## monoclinic B₃Li₅Na₄O₉ (C2/c), at a temperature of 300 K
r2SCAN results
cubic-to-harmonic force ratio in percent at classical thermal displacements: 16
percentage of κ_lat carried by phonon coherences: 46

## monoclinic In₂SSe₂ (Cc)
r2SCAN+rVV10 results
shear modulus G: 14 GPa
tensile modulus: 37 GPa

## Ca2Rh3Si5 (C2/c)
r2SCAN results
real part of the dielectric function at 633 nm: 0.12
ε″(633 nm): 16

## orthorhombic CN₄Si₂ (Aea2), Sn-for-C substitution (Sn(C))
r2SCAN with HSE06 band edges results
remark: further charges may be stable
number of unpaired electrons (q = +2): 0.00
number of unpaired electrons (q = +1): 1
number of unpaired electrons (q = 0): 0.00
number of unpaired electrons (q = -1): 1
number of unpaired electrons (q = -2): 0.00

## InPb2Bi (P4/mmm), (221) surface
r2SCAN+rVV10 results
work function Φ: 4.0 eV

## cubic double perovskite strontium zinc tungstate, conduction-band electrons
r2SCAN+SOC results
S at carrier concentration 1e+18 cm⁻³ and T = 300 K: -728 μV/K
S at carrier concentration 1e+19 cm⁻³ and T = 300 K: -530 μV/K
S at carrier concentration 1e+20 cm⁻³ and T = 300 K: -334 μV/K
S at carrier concentration 1e+21 cm⁻³ and T = 300 K: -155 μV/K

## amorphous Ti0.5Zr0.5O1.71N0.19 on 4H-SiC
r2SCAN with hybrid band edges results
remark: a learned potential made the glass
valence band offset (barrier for holes from 4H-SiC into Ti₀.₅Zr₀.₅O₁.₇₁N₀.₁₉): 1.594 eV

## tetragonal Ca₂CuF₆ (calcium copper fluoride) (P4₂/mnm)
HSE06 results
calculated minimum vertical gap between the valence and conduction bands: 4.48 eV

## Nb2Ni9Al (P4/mmm)
r2SCAN results
⟨q_Bader⟩(Nb): 1.27 e
⟨q_Bader⟩(Ni): -0.50 e
⟨q_Bader⟩(Al): 1.93 e

## copper aluminate spinel
SCAN results
formation energy per atom: -2.6 eV/atom
measured: formation enthalpy = -1823 kJ/mol (298 K)

## Y10RuCd3 (P63/mmc)
r2SCAN results
⟨q_Bader⟩(Ru): -3.19 e
⟨q_Bader⟩(Cd): -1.98 e

## tetragonal AlCuOSe (P4/nmm), 1 GPa
LDA results
average DOS within approximately ±0.2 eV of the Fermi level: 0.249 states/eV per atom

## rhombohedral Ti₂NbCo₆Ni₃ intermetallic (R3m), (112̄0)-plane biaxial strain: +0.5%
PET-OMat-S (machine-learned potential) results
cell volume per atom: 12 Å^3/atom

## hexagonal ZrZnAl intermetallic (P6₃/mmc)
r2SCAN results
bare plasma frequency ω_pl: 4.07 eV
rms Fermi velocity ⟨v_F²⟩^(1/2): 5.74 ×10⁵ m/s
figure of merit ρ_0λ: 17.6 ×10⁻¹⁶ Ω m²
min. plasma freq.: 2.87 eV
largest intraband plasma frequency: 5.76 eV
best-axis ρλ: 9.54 ×10⁻¹⁶ Ω m²

## rhombohedral Li₈TaNb₇O₂₄ (lithium tantalum niobium oxide) (R3), Ta-site vacancy (V(Ta))
HSE06 results
remark: further charges may be stable
(+3/0) CTL above the VBM: 1.50 eV
(+3/0) CTL below the CBM: 3.63 eV
(0/-5) CTL above the VBM: 2.47 eV
(0/-5) CTL below the CBM: 2.66 eV

## tetragonal Ca₂H₂Te (I4/mmm)
r2SCAN shifted to the HSE06 gap results
calculated absorption edge offset above E_g: 0.83 eV
direct absorption onset at α = 10 μm⁻¹: 3.28 eV
α at 589 nm (direct transitions only): 0.00 per μm
theoretical maximum power conversion efficiency of a 0.5 μm thick solar cell from direct absorption: 6.0 %

## Y4NiSe2S (P2/m)
HSE06 results
calculated energy band gap: 0.0 eV

## trigonal AgScS₂ (silver scandium sulfide) (P3m1)
r2SCAN results
compression modulus: 74 GPa

## monoclinic SSeSn₃Te₃Zn₂ (Cm)
HSE06 results
density ρ: 5.180 g/cc
mean NN distance: 2.623 angstrom
unit-cell edge length a: 17.32 angstrom
unit-cell parameter b: 4.118 angstrom
unit cell dimension c: 11.00 angstrom
cell angle beta (conventional cell): 126.7 degrees

## orthorhombic Li₂BeCl₄ (lithium beryllium chloride) (Pnma)
r2SCAN0 results
formation energy per atom: -1.9 eV/atom
measured: Li2BeCl4 (phase not stated): formation enthalpy = -1320 kJ/mol (298 K)

## orthorhombic AsGeInSn (Pmn2₁)
r2SCAN+rVV10 results
formation energy per atom: -0.1 eV/atom

## BaRuTaO6 (P312)
r2SCAN results
splitting between the top valence band and the next same-spin band: 0.07 eV

## monoclinic In₄Ga₃Sn₂ intermetallic (C2/c), Mössbauer hyperfine parameters of 119Sn
r2SCAN results
Sn isomer shift relative to CaSnO₃ or SnO₂: 2.52 mm/s
Sn Mössbauer ΔE_Q: -0.45 mm/s
V_zz at the Sn nucleus: 4.80 ×10²¹ V/m²
asymmetry parameter η of the Sn EFG tensor: 0.94

## tetragonal NdPd₂Ge₂ (neodymium palladium germanide) (I4/mmm)
r2SCAN results
shortest Ge–Ge bond length: 2.48 angstrom
Pd–Ge nearest-neighbor distance: 2.52 angstrom
Nd–Ge nearest-neighbor distance: 3.29 angstrom